Computed values

1. ordered Mg<sub>0.5</sub>Zn<sub>0.5</sub>TiO<sub>3</sub> (No. 146): r²SCAN vibrational entropy at 50 K 3.0 J/(mol K), vibrational entropy at 100 K 15.0 J/(mol K), vibrational entropy at 200 K 50.0 J/(mol K), vibrational entropy at 298 K 83.0 J/(mol K), vibrational entropy at 600 K 157.0 J/(mol K), vibrational entropy at 1000 K 217.5 J/(mol K)
2. Bi<sub>3</sub>Ca<sub>7</sub>N<sub>2</sub> (No. 65): r2SCAN+rVV10 energy above the convex hull 65 meV/atom, energy of cohesion 3.86 eV/atom, density of states at the Fermi energy 0.35 per eV per atom, Sommerfeld constant without mass enhancement 9.8 mJ/(mol K²), density 5.25 g/cm³, formation enthalpy with spin-orbit coupling -1.132 eV/atom
3. ordered Mg<sub>0.5</sub>Zn<sub>0.5</sub>Au (No. 123): r²SCAN energy above the convex hull 6 meV/atom, energy of cohesion 2.93 eV/atom, density of states at the Fermi energy 0.23 per eV per atom, Sommerfeld constant without mass enhancement 1.10 mJ/(mol K²), density 12.16 g/cm³, formation enthalpy with spin-orbit coupling -0.431 eV/atom
4. silver selenate (Ag2SeO4) (No. 121): r²SCAN vibrational entropy at 50 K 43.4 J/(mol K), vibrational entropy at 100 K 93.1 J/(mol K), vibrational entropy at 200 K 165.2 J/(mol K), vibrational entropy at 298 K 217.0 J/(mol K), vibrational entropy at 600 K 323.4 J/(mol K), vibrational entropy at 1000 K 408.8 J/(mol K) [experimental value: Ag2SeO4 (Fddd): standard entropy = 248.5 J/(mol K) (298 K)]